* tetragonal Hg₂CdZnS₄ [No. 121], electron trapped by its own lattice distortion: DFT-r2SCAN (remark: no self-trapped carrier was found) energy gain upon self-trapping 0.00 eV
* Sc2Co3Ga4 [Fmmm]: r2SCAN + spin-orbit coupling anisotropy constant K 0.50 MJ/m³, MAE 0.14 meV per magnetic atom
* trigonal MgPdF₆ [No. 163], calculated at 300 K: DFT-r2SCAN lattice thermal conductivity (k_L) 7.6 W m-1 K-1, lattice thermal conductivity without isotope scattering 7.6 W m-1 K-1, lattice thermal conductivity κ_L for 100 nm grains 5.4 W m-1 K-1, phonon thermal diffusivity 2.7 mm²/s, C_V 2.82 MJ/(m³ K), heat-capacity-weighted anharmonic phonon linewidth as a percentage of frequency 1.7
* trigonal Ti₂VSnSe₈ [No. 156]: r2SCAN+rVV10 (remark: doubtful: it includes the strain energy of another functional's geometry) formation energy from the elements -0.93 eV per atom